## Y₂TiIrSi₂ in P4̄m2, no. 115
DFT (LDA) results
total magnetization per formula unit: 0.00 Bohr magnetons

## PrCo2B2 in I4/mmm
PBEsol+U results
remark: other calculations of this phase find no net moment
total spin moment: 2.09 μB per formula unit

## K2SiF6 in P-3m1
DFT-PBEsol results
magnetic moment: 0.00 μB per formula unit

## RbGeSiH in P3m1, no. 156
DFT-r2SCAN results
total magnetization: 0.00 μB per formula unit

## Ac₄PoTe₅ in Pmc2₁, no. 26
r²SCANh results
net moment per formula unit: 0.00 μB

## TaMn4PtC2 in Immm
DFT-r2SCAN results
remark: another spin order may be lower
total spin moment: 5.51 μB/formula unit

## orthorhombic lanthanum scandate
r²SCAN+rVV10 results
net moment: 0.00 μB/formula unit

## Sc₁₁Ga₂₀MoO₄₈ in F222, no. 22
DFT-r2SCAN results
remark: the magnetic order is undecided
magnetic moment per formula unit: 1.00 μB

## Mg2Fe3Al in R-3m
DFT-PBEsol results
remark: other calculations of this phase find no net moment
net magnetic moment: 5.70 μB per formula unit

## MnNiAlSn in F4̄3m, no. 216
DFT-r2SCAN results
remark: another spin order may be lower
total magnetization: 3.99 μB per formula unit

## Rb₃LiPa₃S₈ in R3̄m, no. 166
r²SCAN+rVV10 results
magnetic moment per formula unit: 3.0 μB

## CaAl₂SiO₆ in C2, no. 5
DFT-PBE results
total spin moment per formula unit: 0.00 μB